{"compound": "HfTaCuGe3Se", "space_group": "P4/nmm", "method": "DFT-r2SCAN", "net magnetic moment [μB per formula unit]": 0.00}
{"compound": "Bi₂TiO₅", "space_group": "#36", "method": "DFT-PBEsol", "net magnetic moment [μB/formula unit]": 0.00}
{"compound": "Li2PbCrO4", "space_group": "I-42m", "method": "SCAN", "remark": "another spin order may be lower", "net magnetic moment [μB per formula unit]": 2.0}
{"compound": "Pd5Ga3", "space_group": "Pbam", "method": "DFT-PBEsol", "total magnetic moment [μB/formula unit]": 0.00}
{"compound": "Pb₂US₄Br", "space_group": "#12", "method": "r²SCAN+rVV10", "total magnetic moment per formula unit [μB]": 0.00}
{"compound": "Cs₂NaGdCl₆", "space_group": "#225", "method": "DFT-r2SCAN", "remark": "the magnetic order is undecided", "total spin moment [μB/formula unit]": 7.0}
{"compound": "Ca5Ge2N6", "space_group": "C2/c", "method": "r²SCAN+rVV10", "total magnetic moment per formula unit [Bohr magnetons]": 0.00}
{"compound": "SnNbF6", "space_group": "R-3", "method": "r²SCAN+rVV10", "magnetic moment [μB per formula unit]": 0.00}
{"compound": "CaCuZnSi2", "space_group": "I-4m2", "method": "DFT-r2SCAN", "total magnetic moment per formula unit [Bohr magnetons]": 0.00}
{"compound": "LaYMg₂Ni₈", "space_group": "#160", "method": "DFT-r2SCAN", "net magnetic moment [μB/formula unit]": 1.16}
{"compound": "TiVO₃", "space_group": "#161", "method": "DFT-r2SCAN", "total magnetic moment per formula unit [Bohr magnetons]": 0.00}
{"compound": "Sc₆IrSn₂", "space_group": "#189", "method": "DFT-r2SCAN", "net magnetic moment [μB/formula unit]": 2.32}